Calculated properties

AlAuTe2 (No. 122) was studied in N12, where its cell volume V (Z = 4) equals 472.0 Å³.
K2Se4Te (No. 12) was studied in r²SCAN+rVV10, where its cell volume V (Z = 2) equals 414.4 Å³.
FeO6RuSb2 (No. 8) was studied in r²SCAN, where its cell volume V (Z = 2) equals 267.3 Å³.
Within GFN1-xTB (tight binding), AlAs2B5N4 (No. 156) is found to have a cell volume V (12 atoms) of 131.6 Å³.
Br2LaS2Sb (No. 14) was studied in PBE0, where its cell volume V equals 1468 Å³ and its number of formula units Z equals 8.
3R-MoSSe was studied in PET-OMat-S+D3(BJ) (machine-learned potential), where its cell volume V (hexagonal axes) equals 166.5 Å³ and its number of formula units Z equals 3.
Within PBEsol, CoFeSi4 (No. 166) is found to have a cell volume V (hexagonal axes, 18 atoms) of 228.8 Å³ and a volume per atom of 12.71 Å³.
Within r²SCAN, S4Sc3 (No. 65) is found to have a cell volume V of 279.2 Å³ and a number of atoms in the cell of 14.